Calculated properties

crystal	symmetry	theory	result
C₃H₉Br₃P₂	P2₁/c	r2SCAN+rVV10	distance between the nearest carbon and hydrogen atoms 1.09 Å; distance between the nearest carbon and phosphorus atoms 1.79 Å; distance between the nearest phosphorus and bromine atoms 2.29 Å; shortest P–P distance 2.29 Å
Ni₃Nb₂Ge	P6₃/mmc	DFT (r2SCAN)	shortest Ni–Ni distance 2.38 Å; distance between the nearest nickel and germanium atoms 2.41 Å; distance between the nearest niobium and nickel atoms 2.79 Å
InZn₃Ag₄Sr₂	P-4m2	DFT (r2SCAN)	distance between the nearest silver and zinc atoms 2.60 Å; distance between the nearest silver and indium atoms 2.78 Å; distance between the nearest strontium and silver atoms 3.40 Å
MnRb₂SiS₄	Fddd	r2SCAN+rVV10	distance between the nearest silicon and sulfur atoms 2.14 Å; distance between the nearest manganese and sulfur atoms 2.40 Å; distance between the nearest rubidium and sulfur atoms 3.38 Å